We ran r2SCAN on WRh₂Zn (space group P4/mmm, no. 123) and found that its density of states at the Fermi level with spin-orbit coupling is 0.50 per eV per atom and its atomisation energy per atom including spin-orbit effects is 5.23 eV per atom.
We ran r2SCAN on Ag2MnSb2S6 (space group C2/m) and found that its density of states at the Fermi level with spin-orbit coupling is 0.34 per eV per atom.
When HfAu2Zn (space group P63/mmc) is calculated with r2SCAN, the density of states at the Fermi level with spin-orbit coupling is 0.56 per eV per atom.
We ran r2SCAN on Ti₅Fe₄Sb₄ (space group R3m, no. 160) and found that its density of states at the Fermi level with spin-orbit coupling is 0.39 per eV per atom.
We ran r2SCAN on TaMnRu₂ (space group Fm3̄m, no. 225) and found that its density of states at the Fermi level with spin-orbit coupling is 0.81 per eV per atom and its atomisation energy per atom including spin-orbit effects is 6.14 eV per atom.
We ran r2SCAN on Ba8Pd3Au2 (space group Cmmm) and found that its density of states at the Fermi level with spin-orbit coupling is 0.65 per eV per atom.
When AgTeS2 (space group Pmn21) is calculated with r2SCAN+rVV10, the density of states at the Fermi level with spin-orbit coupling is 0.18 per eV per atom.
We ran r2SCAN on Sc2SiTe (space group R-3m) and found that its density of states at the Fermi level with spin-orbit coupling is 0.15 per eV per atom.
We ran r2SCAN on CrNi₂Ir (space group Pmm2, no. 25) and found that its density of states at the Fermi level with spin-orbit coupling is 0.95 per eV per atom and its atomisation energy per atom including spin-orbit effects is 4.80 eV per atom.
When Sc4RhIr2Ga (space group R-3m) is calculated with r2SCAN, the density of states at the Fermi level with spin-orbit coupling is 0.37 per eV per atom.
We ran r2SCAN on Nb₄AuGaC₂ (space group P6̄m2, no. 187) and found that its density of states at the Fermi level with spin-orbit coupling is 0.36 per eV per atom.
We ran r2SCAN on MgPtCuAu (space group Pmmm, no. 47) and found that its density of states at the Fermi level with spin-orbit coupling is 0.19 per eV per atom.
When Y₂Sc₃Sb₂ (space group C2/m, no. 12) is calculated with r2SCAN+rVV10, the density of states at the Fermi level with spin-orbit coupling is 0.58 per eV per atom.
When Au6Ge2Bi (space group C2/m) is calculated with r2SCAN, the density of states at the Fermi level with spin-orbit coupling is 0.35 per eV per atom.
We ran r2SCAN on La₄PtIn₁₂ (space group Im3̄m, no. 229) and found that its density of states at the Fermi level with spin-orbit coupling is 0.23 per eV per atom.
When Au₂PdAl (space group Cmcm, no. 63) is calculated with r2SCAN, the density of states at the Fermi level with spin-orbit coupling is 0.31 per eV per atom.
We ran r2SCAN+rVV10 on Ba2PtBiN (space group P4/mmm) and found that its density of states at the Fermi level with spin-orbit coupling is 0.29 per eV per atom.
We ran r2SCAN on Pd₂Pt₄Sn (space group P1, no. 1) and found that its density of states at the Fermi level with spin-orbit coupling is 0.88 per eV per atom.
We ran r2SCAN on Ti₂NbSb (space group P4/mmm, no. 123) and found that its density of states at the Fermi level with spin-orbit coupling is 0.70 per eV per atom.
We ran r2SCAN on Ba₂Ir₄In₁₃ (space group Cmc2₁, no. 36) and found that its density of states at the Fermi level with spin-orbit coupling is 0.29 per eV per atom.
We ran r2SCAN on Zr₂GeSb (space group R3̄m, no. 166) and found that its density of states at the Fermi level with spin-orbit coupling is 0.51 per eV per atom.
When W₂NiPt₈ (space group C2/m, no. 12) is calculated with r2SCAN, the density of states at the Fermi level with spin-orbit coupling is 0.81 per eV per atom and the atomisation energy per atom including spin-orbit effects is 5.72 eV per atom.
We ran r2SCAN on In2Ga2Sn (space group C2/m) and found that its density of states at the Fermi level with spin-orbit coupling is 0.37 per eV per atom.
We ran r2SCAN on V₃NiPt₄ (space group Pmmm, no. 47) and found that its density of states at the Fermi level with spin-orbit coupling is 0.81 per eV per atom and its atomisation energy per atom including spin-orbit effects is 5.41 eV per atom.
When NiPd₂Sn₄ (space group R3̄m, no. 166) is calculated with r2SCAN, the density of states at the Fermi level with spin-orbit coupling is 0.34 per eV per atom.
We ran r2SCAN on Y₂PtGe₆ (space group Cmce, no. 64) and found that its density of states at the Fermi level with spin-orbit coupling is 0.18 per eV per atom.
We ran r2SCAN on Y₂Pd₄AuGe₃ (space group P4̄m2, no. 115) and found that its density of states at the Fermi level with spin-orbit coupling is 0.63 per eV per atom.
We ran r2SCAN on NiAgBi₂ (space group P3̄m1, no. 164) and found that its density of states at the Fermi level with spin-orbit coupling is 0.37 per eV per atom.
We ran r2SCAN on CePrSbO₂ (space group I4mm, no. 107) (remark: 4f levels left out) and found that its density of states at the Fermi level with spin-orbit coupling is 0.52 per eV per atom.
We ran r2SCAN on Pt2Sn (space group I4/mmm) and found that its density of states at the Fermi level with spin-orbit coupling is 0.34 per eV per atom.
When anti-Th3P4-type Gd₄Sb₃ is calculated with r2SCAN+rVV10, the density of states at the Fermi level with spin-orbit coupling is 0.15 per eV per atom.
When SbSe₂ (space group Cmcm, no. 63) is calculated with r2SCAN+rVV10, the density of states at the Fermi level with spin-orbit coupling is 0.45 per eV per atom.